First-principles data

r²SCAN with hybrid band edges run on Si0.6Ba0.4O1.6/Si3Ge interface (remark: a learned potential made the glass; this method failed its lab check) finished: electron tunneling barrier = 2.31 eV, hole tunneling barrier = 4.079 eV
r2SCAN run on Pd2Al (Pnma) finished: root-mean-square displacement of Pd along one axis at 0 K = 0.037 angstrom, root-mean-square displacement of Al along one axis at 0 K = 0.053 angstrom
r2SCAN run on La4Sn5Si2 (P2/m) finished: reflectivity at 450 nm = 52 %, reflectivity at 550 nm = 52 %, reflectivity at 633 nm = 54 %, reflectivity at 650 nm = 55 %
DD-RSH-CAM run on Mg6TiO8 (Fm-3m), hydrogen interstitial defect (H_i) finished: (+/0) level relative to the valence band maximum = 5.19 eV, (+/0) level's depth below the conduction band minimum = 2.57 eV
r2SCAN run on ScTaPt6 (P4/mmm) finished: volume-normalised absorption cross-section of a small spherical particle in water over 400–700 nm = 6.6 μm²/μm³, volume-normalised absorption cross-section of a small spherical particle in water over 700–1350 nm = 2.1 μm²/μm³
r²SCAN+U run on NiTa2Te2O10 (P-1) finished: Ta–O nearest-neighbor distance = 1.83 angstrom, Te–O nearest-neighbor distance = 1.91 angstrom, Ni–O nearest-neighbor distance = 2.03 angstrom
rVV10 run on InSb5Te9 (P3m1), neutral vacant tellurium site (Va_Te) (site 3 of 9), 45-atom cell, from the pure elements finished: E_form = 1.64 eV
r²SCAN+U run on CdV2O(PO4)2 (Pnma) finished: me* = 6.30 m_0
r2SCAN run on BaPtP (P213), (100) surface, ending in BaPt over P finished: displacement of surface barium atoms away from the middle of the slab = 0.14 angstrom, displacement of surface platinum atoms away from the middle of the slab = -0.41 angstrom
r2SCAN run on PdS (P42/mmc) finished: bulk-to-shear modulus ratio = 5.23, vl = 4.77 km s⁻¹, shear sound velocity = 1.86 km s⁻¹, Debye-averaged speed of sound = 2.11 km s⁻¹, Debye temp. = 236 K, κL,min = 0.67 W m-1 K-1
r2SCAN run on VNi5Zn2 (I4/mmm) finished: worst-axis ρ0λ = 23.3 ×10⁻¹⁶ Ω m²
r2SCAN run on Au3In2Sb2 (C2/m) finished: plasma frequency = 5.52 eV, RMS Fermi velocity = 8.66 ×10⁵ m/s, interconnect figure of merit ρλ = 14.9 ×10⁻¹⁶ Ω m², ωp,min = 4.69 eV, maximum plasma frequency = 6.21 eV, best-axis ρλ = 12.5 ×10⁻¹⁶ Ω m²